Simulation summary

Crystal; Space group; Case; Method; Remark; Result; experiment
PtIn2; I4/mcm; -; PBEsol; -; "mass density 11.69 g/cm³; ⟨d_NN⟩ 2.811 angstrom; a-axis lattice constant 6.620 angstrom; lattice constant c 5.505 angstrom; average distance from the Pt site to its 10 nearest neighbors 2.823 angstrom"; PtIn2 (damiaoite, Fm-3m): density 10.94 g/cm³
LaYCo8B2 (lanthanum yttrium cobalt boride); P6/mmm, No. 191; -; r2SCAN; -; "distance between the nearest cobalt and boron atoms 2.04 angstrom; shortest Co–Co distance 2.45 angstrom; distance between the nearest yttrium and cobalt atoms 2.91 angstrom; distance between the nearest lanthanum and cobalt atoms 2.92 angstrom"; -
Fm-3m LaSb(100) on Pc Ag2ZnSiS4(010); -; -; r²SCAN+rVV10; this method failed a lab check: work of separation; work of separation 0.70 J/m^2; -
ZrSe (zirconium selenide); P4/nmm, No. 129; on the lattice of ZrS; r2SCAN; -; density of electronic states g(E) within roughly 0.2 eV on either side of the Fermi level 0.619 states/eV per atom; -
IBr3Cl; P1, No. 1; -; r²SCAN+rVV10; -; "⟨q_Bader⟩(I) 0.63 e; ⟨q_Bader⟩(Br) -0.10 e; ⟨q_Bader⟩(Cl) -0.32 e"; -
monoclinic zirconium oxide; P2_1/c, No. 14; Ga substitutional on Zr paired with a Ga substitutional on Zr; HSE06; the host may rearrange around Ga_Zr(+2); E_b for Fermi level at the host's own trapped hole's level (positive if bound) 0.82 eV; -
Li2CaZrS4 (lithium calcium zirconium sulfide); P2/m, No. 10; -; r2SCAN; -; average electron effective mass 0.60 m_0; -
BaSrCeFeO6; F-43m, No. 216; -; HSE06; -; theoretical E_g (one spin channel) 3.57 eV; -
BaLaBiO4 (barium lanthanum bismuth oxide); Imma, No. 74; -; r²SCAN shifted to the HSE06 gap+SOC; -; "long-wavelength index of refraction 2.15; ion-clamped dielectric constant 4.61; 589 nm refractive index 2.25; zero-frequency electronic birefringence Δn(0) 0.048; Δn(589 nm) 0.059; Abbe coefficient 14"; -
Ba2Y2O5 (barium yttrium oxide); P4/mmm, No. 123; -; TM; -; average electron effective mass 0.72 m_0; -
MgCr(CO3)2; P-1, No. 2; -; r²SCAN+U+rVV10; the magnetic order is undecided; "maximum local magnetic moment 2.90 μ_B; saturation magnetic polarisation J_s 0.00 T"; -
K2BiSi3O9; R3, No. 146; -; r2SCAN; -; "energy above hull (E_hull) 0.0 meV atom⁻¹; cohesion energy 5.40 eV atom⁻¹; mass density 3.61 g/cm³; ΔH_f (incl. SOC) -2.458 eV atom⁻¹"; -
Li2PdO2; Immm; -; HSE06; -; theoretical E_g 3.25 eV; -
Th3MoN6 (thorium molybdenum nitride); Cmc2_1, No. 36; -; r2SCAN; -; "N 2p electron count per atom (filled states) 3.9; centroid of the occupied N 2p PDOS (E_VBM = 0) -2.06 eV"; -
La2Cu2O5 (lanthanum copper oxide); P4_2/m, No. 84; -; r2SCAN; -; "a-axis lattice constant 6.633 angstrom; lattice constant c 5.555 angstrom; mass density 6.588 g/cm³; ⟨d_NN⟩ 2.099 angstrom"; -
Sc4Ti2C3S3; C2/c, No. 15; -; r2SCAN; -; DOS-weighted average of E − E_F over occupied S 3p states -4.52 eV; -
C26H16O2; P2_1/c, No. 14; +3% biaxial strain in the (010) plane, other dimensions held; rVV10; -; "harmonic mean of the directional hole effective masses 2.144 m_0; E_strain 1.167 meV atom⁻¹; average in-plane stress (σ_xx + σ_yy)/2 (tensile > 0) 0.588 GPa"; -
tetragonal YC2; I4/mmm; -; r2SCAN; -; "principal EFG component V_zz at the Y site -12.9 ×10²¹ V/m²; η_Q(Y) 0.00; principal EFG component V_zz at the C site -5.91 ×10²¹ V/m²; η_Q(C) 0.00"; -
Au2Si3Bi; P2_1/m, No. 11; -; r2SCAN; -; theoretical E_g 0.00 eV; -
Na4UO5; I4/m; Nb substituting for U, 1 in 4; PBEsol; -; "a-axis lattice constant 7.501 angstrom; lattice constant c 4.614 angstrom; avg. dopant–NN distance (4 neighbors) 1.949 angstrom; atomic volume change ΔΩ/Ω_0 -1.088 %"; -
Cs2Sn2Se3; P-1; -; r²SCAN+rVV10; -; "energy above hull (E_hull) 66 meV atom⁻¹; cohesion energy 3.27 eV atom⁻¹; mass density 4.61 g/cm³; ΔH_f (incl. SOC) -0.898 eV atom⁻¹"; -
wolframite-type gallium tantalate; -; -; r2SCAN; -; "pressure coefficient of the highest-frequency mode 4.3 cm-1/GPa; γ_i of the highest-frequency mode 1.14; min. Grüneisen γ (modes ≥ 50 cm-1) -0.93; K_0 221 GPa"; -
HfPbGe2O8; P2/m, No. 10; -; PBEsol; -; "lowest ω_opt(Γ) (< 0 if imaginary) 77.99 1/cm; directionally averaged lattice thermal conductivity κ_L at 300 K 9.912 W/(m K); orientation-averaged phonon thermal conductivity at 300 K for isotopically pure material 9.963 W/(m K)"; -
ScZr2Au; P4mm; -; r2SCAN; -; "ε_1 at 633 nm -9.9; imaginary dielectric function ε_2(633 nm) 21"; -
intermetallic TaW; Cmmm, No. 65; -; r2SCAN; -; "⟨q_Bader⟩(Ta) 0.47 e; ⟨q_Bader⟩(W) -0.47 e"; -
barium zinc tantalate (Ba3ZnTa2O9); P-3m1, No. 164; -; r2SCAN; -; "Ba root mean square displacement (1D RMSD) at 298 K 0.077 angstrom; Zn root mean square displacement (1D RMSD) at 298 K 0.080 angstrom; Ta root mean square displacement (1D RMSD) at 298 K 0.055 angstrom; O root mean square displacement (1D RMSD) at 298 K 0.084 angstrom"; -
lithium titanium pyrophosphate (LiTiP2O7); P2_1, No. 4; -; HSE06; -; "ion-clamped dielectric constant 2.69; optical refractive index 1.64; birefringence 0.046; normal-incidence reflectance below the band gap 0.059; electronic contribution to the polarizability 11.5 Å³ per formula unit"; -
CaBi2S4 (calcium bismuth sulfide); C2/m, No. 12; -; PBEsol; -; theoretical E_g 1.34 eV; -
RhSbS; P2_13, No. 198; -; r2SCAN; -; highest polar LO phonon frequency 345 1/cm; -
cotunnite-type CaH2; Pnma; In on Ca's site; r²SCAN with HSE06 band edges; further charges may be stable; photoluminescence linewidth at 300 K for recombination of a valence-band hole with the defect in charge state -1 0.69 eV; -
calcium thiogallate (CaGa2S4); I422, No. 97; -; evGW0@r²SCAN; -; theoretical E_g 4.66 eV; CaGa2S4 (orthorhombic, Fddd): band gap 4.2 eV
SnPbGe2; Cc; -; SevenNet-0 (machine-learned potential); -; "aggregate shear-wave velocity V_S 1.256 km s⁻¹; θ_D from elastic constants 133.2 K"; -